[r²SCAN+rVV10] VSe2/1L MoS2 junction: unrelaxed work of separation = 0.298 J/m², spacing = 3.396 Å, work function of the contact = 5.225 eV, change of vacuum level on adding the sheet = -0.018 eV
[r²SCAN, corrected for spin-orbit coupling] Pb7O4(BO3)Br3 (space group C2/c): energy of formation = -1.4 eV per atom
[DFT (r2SCAN)] Ti3GeC2 (space group P6_3/mmc): states at the Fermi level = 0.33 per eV per atom
[DFT (LDA)] Cs2SnCl4Br2 (space group I4/mmm) (remark: doubtful: it includes the strain energy of another functional's geometry): energy of formation = -1.7 eV per atom